r²SCAN+rVV10 gives Rh2Ge3Te3 in R-3 a unit-cell volume (hexagonal axes) of 2156 Å³ and a number of formula units Z of 12.
rev-vdW-DF2 predicts that gamma-InSe in R3m has a unit-cell volume (hexagonal axes, Z = 6) of 365.0 Å³.
r²SCAN+SOC gives Al5Bi2AsSb2 in R3m a unit-cell volume (hexagonal axes) of 873.7 Å³ and a number of formula units Z of 3.
rev-vdW-DF2 predicts that tin(II) oxide in Pmn21, No. 31 has a unit-cell volume (Z = 2) of 81.00 Å³ and a volume per atom of 20.25 Å³.
r²SCAN predicts that VB3 in R-3m has a unit-cell volume (hexagonal axes, 24 atoms) of 201.4 Å³.
SevenNet-l3i5 (machine-learned potential) gives LaCO3F in P-62m, No. 189 a unit-cell volume of 228.8 Å³ and a number of formula units Z of 3.
GGA-PBE predicts that Ag2BaGeSe4 in I222, No. 23 has a unit-cell volume (Z = 2) of 446.6 Å³.
r²SCAN+rVV10 gives C12H17BrO2 in P-1, No. 2 a unit-cell volume (Z = 2) of 554.2 Å³ and a volume per atom of 8.660 Å³.
r²SCAN+rVV10 predicts that Na2SnTeS4 in I-4 has a unit-cell volume of 387.4 Å³, a number of atoms in the cell of 16 and a volume per atom of 24.21 Å³.
r²SCAN gives Pb2SiGe2 in Cm, No. 8 a unit-cell volume of 575.7 Å³ and a number of atoms in the cell of 20.
r²SCAN predicts that GdPd2Sn in Fm-3m has a unit-cell volume (16 atoms) of 313.6 Å³ and a volume per atom of 19.60 Å³.
MACE-MPA-0 (machine-learned potential) predicts that CoGaGe in P4/nmm, No. 129 has a unit-cell volume (Z = 2) of 85.92 Å³ and a volume per atom of 14.32 Å³.